{"compound": "Rh3Al", "space_group": "P-6m2", "method": "MACE-MPA-0 (machine-learned potential)", "unit cell volume (4 atoms) [Å³]": 56.20}
{"compound": "LiLu2NbO6", "space_group": "R3", "method": "r²SCAN", "unit cell volume (hexagonal axes, Z = 3) [Å³]": 376.5}
{"compound": "Ba3MgCd5As6", "space_group": "I-4m2", "method": "HSEsol", "unit cell volume [Å³]": 763.5, "number of atoms in the cell": 30}
{"compound": "Zr2GeO6", "space_group": "Pbcn, orthorhombic", "method": "r²SCAN", "unit cell volume [Å³]": 385.9, "number of formula units Z": 4, "volume per atom [Å³]": 10.72}
{"compound": "Hf3TiPd12", "space_group": "P4/mmm, tetragonal", "method": "r²SCAN", "unit cell volume [Å³]": 248.5, "number of formula units Z": 1}
{"compound": "AlInS3", "space_group": "Cc, monoclinic", "method": "r²SCAN", "unit cell volume (20 atoms) [Å³]": 544.0}
{"compound": "W3MoS4Te4", "space_group": "P3m1, trigonal", "method": "rVV10", "unit cell volume [Å³]": 267.7, "number of formula units Z": 1}
{"compound": "Ti5Si3C", "space_group": "P6_3/mcm, hexagonal", "method": "r²SCAN", "unit cell volume [Å³]": 247.9, "number of atoms in the cell": 18}
{"compound": "InAlO3", "space_group": "Pm-3m, cubic", "method": "r²SCAN", "unit cell volume (5 atoms) [Å³]": 49.25, "volume per atom [Å³]": 9.850}
{"compound": "AgAu2In3O6", "space_group": "C2/m, monoclinic", "method": "r²SCAN+rVV10", "unit cell volume [Å³]": 349.4, "number of atoms in the cell": 24}
{"compound": "Mg3BN3", "space_group": "P4/mmm", "method": "PBEsol", "unit cell volume [Å³]": 74.66, "number of formula units Z": 1}
{"compound": "Cr3Si-type V3Pt", "method": "PBEsol", "unit cell volume [Å³]": 107.5, "number of atoms in the cell": 8}
{"compound": "NiCl2", "space_group": "P4_2nm, tetragonal", "method": "SevenNet-l3i5 (machine-learned potential)", "unit cell volume [Å³]": 109.1, "number of formula units Z": 2}
{"compound": "Ti6AuTe2", "space_group": "P-62m, hexagonal", "method": "HSE06", "unit cell volume [Å³]": 162.9, "number of formula units Z": 1, "volume per atom [Å³]": 18.10}
{"compound": "α-SrCr2O4", "method": "r²SCAN", "unit cell volume [Å³]": 349.4, "number of formula units Z": 4}
{"compound": "LuBeCrO4", "space_group": "Pnma, orthorhombic", "method": "r²SCAN", "unit cell volume (Z = 4) [Å³]": 292.6, "volume per atom [Å³]": 10.45}
{"compound": "ordered Ba0.5Ca2.5GaO", "space_group": "I4/mmm, tetragonal", "method": "r²SCAN", "unit cell volume (20 atoms) [Å³]": 465.7}
{"compound": "BaTaO3", "space_group": "Pm-3m, cubic", "method": "PET-OMAD-S (machine-learned potential)", "unit cell volume (5 atoms) [Å³]": 67.65}
{"compound": "ordered Mg0.5Zn0.5S0.25Te0.75", "space_group": "Pmm2, orthorhombic", "method": "PET-MAD-S 1.6 (machine-learned potential)", "unit cell volume [Å³]": 226.1, "number of atoms in the cell": 8}
{"compound": "NaBH4", "space_group": "Ama2, orthorhombic", "method": "r²SCAN", "unit cell volume [Å³]": 241.9, "number of atoms in the cell": 24}
{"compound": "sederholmite (NiSe)", "method": "PET-MAD-S 1.6 (machine-learned potential)", "unit cell volume [Å³]": 60.44, "number of atoms in the cell": 4}
{"compound": "TiNiSi", "space_group": "F-43m, cubic", "method": "r²SCAN", "unit cell volume (12 atoms) [Å³]": 170.1}
{"compound": "Ca5Pd4Ag", "space_group": "P4/mmm, tetragonal", "method": "PBEsol", "unit cell volume (10 atoms) [Å³]": 215.2}
{"compound": "Hf14ZrReO32", "space_group": "P1, triclinic", "method": "r²SCAN", "unit cell volume [Å³]": 551.5, "number of formula units Z": 1}
{"compound": "Cu3AgHg2Sn2S4Se4", "space_group": "P1, triclinic", "method": "PBEsol", "unit cell volume [Å³]": 369.9, "number of formula units Z": 1, "volume per atom [Å³]": 23.12}
{"compound": "KBaV2O6", "space_group": "Fm-3m", "method": "HSE06", "unit cell volume [Å³]": 451.0, "number of atoms in the cell": 40}
{"compound": "ordered ZnGa0.25Al1.75", "space_group": "P3m1, trigonal", "method": "r²SCAN", "unit cell volume (12 atoms) [Å³]": 187.2}
{"compound": "LaYLuF3Br6", "space_group": "Cm", "method": "r²SCAN+D3(BJ)-ATM", "unit cell volume [Å³]": 707.5, "number of formula units Z": 2, "volume per atom [Å³]": 29.48}
{"compound": "Sr2CeThN4", "space_group": "P2/m", "method": "r²SCAN", "unit cell volume (8 atoms) [Å³]": 141.8, "volume per atom [Å³]": 17.73}
{"compound": "BaY2SnSe6", "space_group": "P2_1/m, monoclinic", "method": "r²SCAN", "unit cell volume (20 atoms) [Å³]": 563.4, "volume per atom [Å³]": 28.17}
{"compound": "Ba2TiSnO6", "space_group": "Fm-3m, cubic", "method": "N12", "unit cell volume (Z = 4) [Å³]": 526.8}
{"compound": "Ag", "space_group": "R-3m, rhombohedral", "method": "r²SCAN", "unit cell volume (hexagonal axes) [Å³]": 155.9, "number of atoms in the cell": 9}